Calculated properties

Task: estimate the r²SCAN+SOC result for Pt6ZnSb [Fm-3m].
Answer: energy of formation -0.26 eV/atom

Task: estimate the rVV10 result for NbPt3S6Se2 [P3m1, trigonal].
Answer: energy of formation -0.58 eV/atom

Task: estimate the r2SCAN result for RaAg6Se4 [I4/mmm, tetragonal].
Answer: energy of formation -0.50 eV/atom

Task: estimate the PBEsol result for Cr2Ru3Rh3Hg4 [Pmmm, orthorhombic].
Answer: energy of formation 0.25 eV/atom

Task: estimate the r²SCAN+U result for PuMoF6 [C2/m, monoclinic].
Answer: energy of formation -3.41 eV/atom

Q: What does PBEsol give for RbGaIn2Cl6 [R3]?
A: The energy of formation is -1.16 eV/atom.

Task: estimate the r2SCAN result for La8In [C2/m, monoclinic].
Answer: energy of formation -0.14 eV/atom

Task: estimate the PET-OMAD-S (machine-learned potential) result for LaPt2Al3 [P6/mmm, hexagonal].
Answer: energy of formation -0.94 eV/atom

Task: estimate the r²SCAN+SOC result for Ta2ZnGa3 [R-3m, rhombohedral].
Answer: energy of formation -0.15 eV/atom

Q: What does r²SCAN+U give for Cu2AuF6 [C2/c]?
A: The energy of formation is -1.48 eV/atom.

Q: What does r2SCAN give for NaAgTcCl6 [P-31c]?
A: The energy of formation is -1.18 eV/atom.

Q: What does LAK give for cubic Sc2O3 [Ia-3]?
A: The energy of formation is -3.86 eV/atom.
When it is measured, the formation enthalpy is -455.4 kcal/mol (298 K).